1. Cu3Au(111) on N-ended Ta2N(−12−11) (ε-Fe2N structure): r²SCAN+rVV10 work of separation (WoS) 2.64 J m⁻², Wad (capped at 2γ_metal) 2.64 J m⁻², angle of contact 51 deg, interfacial separation 1.39 Å
2. silicon(110) (Fd-3m) on strontium cyanamide (01-12) (R-3m): r²SCAN+rVV10 work of interfacial separation 1.15 J m⁻², shortest interatomic distance across the interface 1.96 Å, interface dipole barrier 3.63 eV
3. beryllium aluminate (101) (Pnma) on gallium phosphide (100) (F-43m): r²SCAN+rVV10 work of interfacial separation 1.32 J m⁻², shortest interatomic distance across the interface 1.95 Å, interface dipole barrier -1.02 eV
4. copper(111) in contact with rock salt-type calcium oxide (001): r²SCAN+rVV10 (remark: this method failed a lab check: a work of adhesion's change between two substrates) work of separation (WoS) 0.850 J m⁻², Wad (capped at 2γ_metal) 0.845 J m⁻², angle of contact 123 deg
5. potassium phosphide (10-10) (P6_3/mmc) on bismuth dioxide (100) (C2/c): r²SCAN+rVV10 work of interfacial separation 1.41 J m⁻², shortest interatomic distance across the interface 2.52 Å
6. niobium diselenide (0001) (P6_3/mmc) on zirconia(001) (P4_2/nmc): r²SCAN+rVV10 (remark: this method failed a lab check: work of separation) work of interfacial separation 0.301 J m⁻²
7. ditantalum silicide (101) (I4/mcm) on silver copper sulfide (010) (Cmcm): r²SCAN+rVV10 (remark: this method failed a lab check: work of separation) work of interfacial separation 2.53 J m⁻²
8. P63/mmc Hf(0001) on P-1 Mg2V2O7(001): r²SCAN+rVV10 (remark: this method failed a lab check: work of separation) work of interfacial separation 3.32 J m⁻²
9. magnesium fluoride (110) (P4_2/mnm) on hafnium oxide (100) (P4_2/nmc): r²SCAN+rVV10 work of interfacial separation 0.88 J m⁻², shortest interatomic distance across the interface 2.06 Å, interface dipole barrier 1.52 eV
10. palladium(001) in contact with rutile-type ruthenium dioxide (100): r²SCAN+rVV10 work of separation (WoS) 1.94 J m⁻², Wad (capped at 2γ_metal) 1.94 J m⁻², angle of contact 94 deg, interfacial separation 1.52 Å
11. Rh(111) on Li-ended LiAlO2(101) (γ-LiAlO2 structure): r²SCAN+rVV10 (remark: this method failed a lab check: a work of adhesion's change between two substrates) work of separation (WoS) 0.860 J m⁻², Wad (capped at 2γ_metal) 0.859 J m⁻², angle of contact 133 deg
12. P-1 HfZrO4(001) [baddeleyite (001)] on Pnma TlAgTe(100): r²SCAN+rVV10 work of interfacial separation 0.38 J m⁻², shortest interatomic distance across the interface 2.62 Å, interface dipole barrier 0.63 eV
13. Pt3Sn(111) in contact with zirconia(101) (tetragonal zirconia type): r²SCAN+rVV10 (remark: this method failed a lab check: a work of adhesion's change between two substrates) work of separation (WoS) 0.91 J m⁻², Wad (capped at 2γ_metal) 0.91 J m⁻², angle of contact 118 deg
14. copper zinc silicon sulfide (110) (Pmn2_1) on sodium iodide (100) (Fm-3m): r²SCAN+rVV10 work of interfacial separation 0.245 J m⁻², shortest interatomic distance across the interface 2.75 Å, interface dipole barrier 0.512 eV
15. iridium trifluoride (01-12) (R-3c) on gallium oxide (01-12) (R-3c): r²SCAN+rVV10 work of interfacial separation 1.75 J m⁻², shortest interatomic distance across the interface 1.85 Å, interface dipole barrier 2.44 eV
16. Nb3Te4(10-10) (P6_3/m) on gold(111) (Fm-3m): r²SCAN+rVV10 work of interfacial separation 1.36 J m⁻², shortest interatomic distance across the interface 2.71 Å, Φ(Nb3Te4) − Φ(Au) -1.66 eV